Calculated properties

[r2SCAN meta-GGA] LiEuP4O12 (No. 15), temperature: 600 K: phononic part of the thermal conductivity = 1.6 W/(m·K), isotopically pure lattice thermal conductivity = 1.6 W/(m·K), lattice thermal conductivity of a polycrystal with 100 nm grains = 1.5 W/(m·K), phonon thermal diffusivity D_ph = 0.58 mm²/s, constant-volume heat capacity = 2.80 MJ/(m³ K), C_v-weighted anharmonic phonon linewidth as % of frequency = 4.1
[r2SCAN meta-GGA] Sm3CuSiS7 (P63), at 600 K: phononic part of the thermal conductivity = 1.3 W/(m·K), isotopically pure lattice thermal conductivity = 1.3 W/(m·K), lattice thermal conductivity of a polycrystal with 100 nm grains = 1.0 W/(m·K), phonon thermal diffusivity D_ph = 0.68 mm²/s, constant-volume heat capacity = 1.92 MJ/(m³ K), C_v-weighted anharmonic phonon linewidth as % of frequency = 3.9
[r2SCAN meta-GGA] Gd3AlCrS7 (No. 1), temperature: 600 K: κ_L along a = 0.88 W/(m·K), lattice thermal conductivity along the b axis = 0.67 W/(m·K), κ_L,c = 0.68 W/(m·K)
[r2SCAN meta-GGA] half-Heusler HoNiSb, temperature: 600 K: phononic part of the thermal conductivity = 4.7 W/(m·K), isotopically pure lattice thermal conductivity = 4.7 W/(m·K), lattice thermal conductivity of a polycrystal with 100 nm grains = 3.7 W/(m·K), phonon thermal diffusivity D_ph = 2.4 mm²/s, constant-volume heat capacity = 1.98 MJ/(m³ K), C_v-weighted anharmonic phonon linewidth as % of frequency = 2.3
[r2SCAN meta-GGA] Hf2N2S (No. 71), temperature: 300 K: κ_L along a = 20 W/(m·K), lattice thermal conductivity along the b axis = 18 W/(m·K), κ_L,c = 8.7 W/(m·K)
[r2SCAN meta-GGA] SmRhO3 (Pnma), at 600 K: phononic part of the thermal conductivity = 3.6 W/(m·K), isotopically pure lattice thermal conductivity = 3.6 W/(m·K), lattice thermal conductivity of a polycrystal with 100 nm grains = 3.0 W/(m·K), phonon thermal diffusivity D_ph = 1.1 mm²/s, constant-volume heat capacity = 3.27 MJ/(m³ K), C_v-weighted anharmonic phonon linewidth as % of frequency = 4.0
[r2SCAN meta-GGA] BeZnGe2As4 (No. 82), temperature: 600 K: κ_L along a = 13 W/(m·K), lattice thermal conductivity along the b axis = 13 W/(m·K), κ_L,c = 12 W/(m·K)
[r²SCAN+rVV10] Sr3TaAs3O (No. 62), temperature: 600 K: phononic part of the thermal conductivity = 1.8 W/(m·K), isotopically pure lattice thermal conductivity = 1.8 W/(m·K), lattice thermal conductivity of a polycrystal with 100 nm grains = 1.3 W/(m·K), phonon thermal diffusivity D_ph = 1.2 mm²/s, constant-volume heat capacity = 1.47 MJ/(m³ K), C_v-weighted anharmonic phonon linewidth as % of frequency = 2.9
[r²SCAN+rVV10] Ca2BrClF2 (No. 99), temperature: 600 K: κ_L along a = 2.2 W/(m·K), lattice thermal conductivity along the b axis = 2.2 W/(m·K), κ_L,c = 0.89 W/(m·K)
[r2SCAN meta-GGA] ZnMn3Cr8S16 (No. 160), temperature: 600 K: phononic part of the thermal conductivity = 7.2 W/(m·K), isotopically pure lattice thermal conductivity = 7.3 W/(m·K), lattice thermal conductivity of a polycrystal with 100 nm grains = 4.3 W/(m·K), phonon thermal diffusivity D_ph = 3.3 mm²/s, constant-volume heat capacity = 2.20 MJ/(m³ K), C_v-weighted anharmonic phonon linewidth as % of frequency = 1.4
[r2SCAN meta-GGA] CaPt(BO3)2 (No. 148), temperature: 300 K: phononic part of the thermal conductivity = 15 W/(m·K), isotopically pure lattice thermal conductivity = 15 W/(m·K), lattice thermal conductivity of a polycrystal with 100 nm grains = 8.6 W/(m·K), phonon thermal diffusivity D_ph = 6.1 mm²/s, constant-volume heat capacity = 2.41 MJ/(m³ K), C_v-weighted anharmonic phonon linewidth as % of frequency = 1.0
[r2SCAN meta-GGA] K2Mg2Si2O7 (No. 162), temperature: 300 K: phononic part of the thermal conductivity = 7.0 W/(m·K), isotopically pure lattice thermal conductivity = 7.1 W/(m·K), lattice thermal conductivity of a polycrystal with 100 nm grains = 5.3 W/(m·K), phonon thermal diffusivity D_ph = 2.7 mm²/s, constant-volume heat capacity = 2.60 MJ/(m³ K), C_v-weighted anharmonic phonon linewidth as % of frequency = 1.5
[r²SCAN+U] CaMnGeO4 (No. 62), temperature: 600 K: phononic part of the thermal conductivity = 2.8 W/(m·K), isotopically pure lattice thermal conductivity = 2.8 W/(m·K), lattice thermal conductivity of a polycrystal with 100 nm grains = 2.2 W/(m·K), phonon thermal diffusivity D_ph = 0.98 mm²/s, constant-volume heat capacity = 2.86 MJ/(m³ K), C_v-weighted anharmonic phonon linewidth as % of frequency = 5.6
[r²SCAN+rVV10] ZnSiP (Cm), at 600 K: κ_L along a = 6.0 W/(m·K), lattice thermal conductivity along the b axis = 7.8 W/(m·K), κ_L,c = 1.4 W/(m·K)
[r2SCAN meta-GGA] RbLuO2 (No. 166), temperature: 300 K: phononic part of the thermal conductivity = 9.2 W/(m·K), isotopically pure lattice thermal conductivity = 9.3 W/(m·K), lattice thermal conductivity of a polycrystal with 100 nm grains = 6.8 W/(m·K), phonon thermal diffusivity D_ph = 4.2 mm²/s, constant-volume heat capacity = 2.22 MJ/(m³ K), C_v-weighted anharmonic phonon linewidth as % of frequency = 1.8
[r2SCAN meta-GGA] wurtzite AlN (No. 186), temperature: 600 K: κ_L along a = 130 W/(m·K), lattice thermal conductivity along the b axis = 130 W/(m·K), κ_L,c = 120 W/(m·K)